First-principles data

Crystal, Symmetry, Method, Unit cell volume [Å³], Number of formula units Z
Ti2CuPd5, I4/mmm, r2SCAN meta-GGA, 232.1, 2